DFT results

compound  symmetry  functional  remark  result
Na2Li2TeSe  R3m  r2SCAN  -  volume of the conventional unit cell (hexagonal axes) 453.3 Å³; number of atoms in the cell 18
Li3Al2GaO6  C2/m  PBEsol  -  unit cell volume 199.8 Å³; number of formula units Z 2
CoNiAgIr  Pmm2  r2SCAN  -  volume of the unit cell (Z = 1) 54.78 Å³
TaNbN2  Cm  r2SCAN  -  unit-cell volume 209.0 Å³; number of atoms in the cell 16
AcTaO4  Cmc21  HSE06  -  cell volume (24 atoms) 340.8 Å³
Ga5N2Sb3  Imm2  PBEsol  -  volume of the conventional unit cell (20 atoms) 371.2 Å³; volume per atom 18.56 Å³
CoO2  Pbcn  r2SCAN+U  -  cell volume 101.0 Å³; number of formula units Z 4
VRh  Cmcm  PBEsol  -  unit-cell volume 211.7 Å³; number of formula units Z 8
CoSnWO6  P-1  r2SCAN+U+rVV10  -  unit cell volume (36 atoms) 405.7 Å³
Al2BP3  I-4m2  LDA  -  cell volume V (Z = 2) 204.7 Å³
CoPtAgAl  F-43m  r2SCAN  doubtful  volume of the unit cell 233.6 Å³; number of formula units Z 4
Al5As2P3  R3m  LDA  -  cell volume (hexagonal axes) 627.1 Å³; number of atoms in the cell 30; volume per atom 20.90 Å³
Nb3W2  Fmmm  r2SCAN+rVV10+SOC  -  volume of the unit cell (Z = 4) 338.4 Å³; volume per atom 16.92 Å³
Ag2AlInO4  P2/m  SevenNet-0 (machine-learned potential)  -  unit cell volume 106.9 Å³; number of formula units Z 1
Nb15WC16  Im-3m  r2SCAN  -  unit cell volume 716.2 Å³; number of atoms in the cell 64
InSc2Hf  P4/mmm  r2SCAN+SOC  -  unit cell volume 90.95 Å³; number of formula units Z 1
EuB3O6  R3  r2SCAN  -  unit cell volume (hexagonal axes) 250.8 Å³; number of formula units Z 3
HfIr2  P63/mmc  PBE  -  volume of the unit cell 202.1 Å³; number of formula units Z 4
Tl2TeBr6  P4/mnc  BLYP  it relaxed far from the starting structure  volume of the unit cell 745.6 Å³; number of atoms in the cell 18
Cu2CdSnTe4  I-42m  SOGGA  -  conventional cell volume (16 atoms) 465.6 Å³
Ca2Ag2ZnNi7  Pm  r2SCAN  -  cell volume V (Z = 1) 168.9 Å³
Ni5SnSe2  Fmmm  r2SCAN+rVV10  -  volume of the conventional unit cell (Z = 4) 486.6 Å³; volume per atom 15.21 Å³
Ti3PtAl2N  Fd-3m  r2SCAN  -  cell volume (112 atoms) 1530 Å³; volume per atom 13.66 Å³
BaTeF6  Fdd2  r2SCAN  -  unit-cell volume 2063 Å³; number of atoms in the cell 128; volume per atom 16.12 Å³
Pt7Al  Fm-3m  PBEsol  -  unit cell volume 474.6 Å³; number of atoms in the cell 32; volume per atom 14.83 Å³
LaScTa2Se8  Cm  PBE  -  volume of the unit cell 683.9 Å³; number of formula units Z 2
brownmillerite Ca2FeAlO5  -  r2SCAN  -  unit-cell volume 430.2 Å³; number of formula units Z 4
GaAl4N2Sb3  I-4m2  r2SCAN+SOC  -  volume of the unit cell 389.1 Å³; number of atoms in the cell 20
cubic BaPbO3  -  PBEsol  -  conventional cell volume 78.66 Å³; number of formula units Z 1; volume per atom 15.73 Å³
ScPd2Cu  P4/mmm  BEEF-vdW  -  volume of the unit cell (4 atoms) 62.72 Å³; volume per atom 15.68 Å³
CsNdCdTe3  Cmcm  HSE06+D3  -  unit-cell volume 867.8 Å³; number of atoms in the cell 24
Cd2MgSTe2  I-4m2  rSCAN  -  unit cell volume (Z = 2) 374.1 Å³; volume per atom 31.17 Å³